Calculated properties

Calculations on ZrSi on Ge(001) with r2SCAN with HSE06 band edges yield a Φ_Bn of 0.514 eV and a Φ_Bp of 0.138 eV.

With r2SCAN+rVV10 with HSE06 band edges, we obtain for a body-centered tetragonal In (101)/cubic TiPtGe (110) stack (remark: this method failed a lab check: a barrier's change between two metals on one substrate) a Φ_Bn of 0.92 eV and a Φ_Bp of 0.58 eV.

With r2SCAN+rVV10 with HSE06 band edges, we obtain for a rutile RuO2 (110)/tetragonal HgCdTe2 (001) [zincblende (100)] stack (remark: this method failed a lab check: a barrier's change between two metals on one substrate) a Φ_Bn of -0.48 eV and a Φ_Bp of 0.91 eV.

Calculations on the SnO monolayer/ZrSiTe interface with r2SCAN+rVV10 with HSE06 band edges (remark: this method failed a lab check: a barrier's change between two contacts, against spectra) yield a Φ_Bn of 2.05 eV and a Φ_Bp of 1.93 eV.

With r2SCAN+rVV10 with HSE06 band edges, we obtain for Au (001) deposited on Ta3N5 (110) (pseudobrookite structure) a Φ_Bn of 0.61 eV.

With r2SCAN+rVV10 with HSE06 band edges, we obtain for a fcc Ni (111)/rhombohedral Al2O3 (0001) stack (remark: this method failed a lab check: a barrier's change between two metals on one substrate) a Φ_Bn of 5.42 eV and a Φ_Bp of 2.77 eV. As measured, Ni on Al2O3 (amorphous) has a Schottky barrier for electrons of 2.9 eV (film, ALD oxide, Ni/Al2O3/Ni diodes, Fowler-Nordheim tunnelling).

With r2SCAN+rVV10 with HSE06 band edges, we obtain for an orthorhombic Pd3Te2 (010)/monoclinic Y2MoO6 (100) stack (remark: this method failed a lab check: a barrier's change between two metals on one substrate) a Φ_Bn of 0.88 eV and a Φ_Bp of 2.45 eV.

Calculations on a fcc Al (111)/cubic BaF2 (111) stack with r2SCAN+rVV10 with HSE06 band edges (remark: this method failed a lab check: a barrier's change between two metals on one substrate) yield a Φ_Bn of 2.33 eV and a Φ_Bp of 6.51 eV.

Calculations on Rh(111) on CaMoO4(112) (scheelite structure) with r2SCAN+rVV10 with HSE06 band edges yield a Φ_Bn of 1.00 eV.

With r2SCAN+rVV10 with HSE06 band edges, we obtain for P63/mmc Ti2AlN(0001) on Fd-3m ZnAl2O4(111) (remark: this method failed a lab check: a barrier's change between two metals on one substrate) a Φ_Bn of 1.74 eV and a Φ_Bp of 4.30 eV.

With r2SCAN+rVV10 with HSE06 band edges, we obtain for Au(001) on BiOCl(001) (matlockite structure) a Φ_Bn of 0.305 eV.

Calculations on a tetragonal Hf5Te4 (110)/orthorhombic Sr2Ta2O7 (010) stack with r2SCAN+rVV10 with HSE06 band edges (remark: this method failed a lab check: a barrier's change between two metals on one substrate) yield a Φ_Bn of -0.01 eV and a Φ_Bp of 4.36 eV.

With r2SCAN+rVV10 with HSE06 band edges, we obtain for a cubic LaMg (111)/cubic HfO2 (111) stack (remark: this method failed a lab check: a barrier's change between two metals on one substrate) a Φ_Bn of 1.08 eV and a Φ_Bp of 4.35 eV.

With r2SCAN+rVV10 with HSE06 band edges, we obtain for Sr (111) deposited on LaScO3 (001) (orthorhombic perovskite structure) a Φ_Bn of 1.39 eV.

Calculations on TaN in contact with BeTe (001) with r2SCAN with HSE06 band edges (remark: this method failed a lab check: a barrier's change between two contacts on one III–V crystal; this method failed a lab check: a barrier's change between two nitrides or other such compounds on Si or Ge) yield a Φ_Bn of 2.14 eV and a Φ_Bp of 0.27 eV.

Calculations on Cd on Ga2AsP(001) with r2SCAN with HSE06 band edges (remark: this method failed a lab check: a barrier's change between two contacts on one III–V crystal; this method failed a lab check: a barrier's change between two nitrides or other such compounds on Si or Ge) yield a Φ_Bn of 1.43 eV and a Φ_Bp of 0.377 eV.